First-principles data

r2SCAN+rVV10 shifted to the HSE06 gap predicts that C₆H₈GdNO₉S [#2] has an onset of direct absorption at 1 per μm of 4.03 eV, a calculated onset above band gap of 0.01 eV, an onset of direct absorption at 10 per μm of 4.05 eV, a direct absorption at 589 nm of 0.00 per μm and an efficiency of an ideal solar cell 0.5 μm thick by direct absorption of 0.0 %.